1. MnO3 (space group P4/mmm): r2SCAN+U net moment 0.00 μB/formula unit
2. monoclinic TaZr₂C₃ (space group C2/m): r²SCAN net moment 0.00 μB/formula unit
3. cubic CuCoRhW (space group F4̄3m): HSE (remark: doubtful; another spin order may be lower) net moment 1.08 μB/formula unit
4. tetragonal Cu₂Pt₃Ni₃Co₄ (space group I4/mmm): r2SCAN+rVV10 (remark: another spin order may be lower) net moment 10.89 μB/formula unit
5. monoclinic ZnCdPN₃ (space group Cc): HSEsol net moment 0.00 μB/formula unit
6. orthorhombic ZnFe₂ (space group Cmcm): r²SCAN net moment 5.19 μB/formula unit
7. cubic ruthenium dioxide (RuO₂) (space group Pa3̄): r²SCAN net moment 0.00 μB/formula unit
8. Li2FePdO4 (space group P-1): r²SCAN net moment 0.00 μB/formula unit
9. trigonal Ag₂Te₃Se (space group P3̄m1): GGA-PBEsol net moment 0.00 μB/formula unit
10. AuSbTe3 (space group P63/mmc): r2SCAN+rVV10 net moment 0.00 μB/formula unit
11. tetragonal AuNa₃Te (space group P4/nmm): r2SCAN+rVV10 net moment 0.00 μB/formula unit
12. rhombohedral Sn₂Cs₃I₉ (space group R3m): r2SCAN+rVV10 net moment 0.00 μB/formula unit
13. PbLa2S4 (space group I-42d): r2SCAN+rVV10 net moment 0.00 μB/formula unit
14. orthorhombic Ga₂Mn₂O₅ (space group Ima2): r²SCAN net moment 0.00 μB/formula unit
15. Na5Ti2Cl12 (space group P-3): r2SCAN+rVV10 (remark: the magnetic order is undecided) net moment 0.00 μB/formula unit
16. Ta7Mo2Ga3 (space group P42/mmc): r²SCAN net moment 0.00 μB/formula unit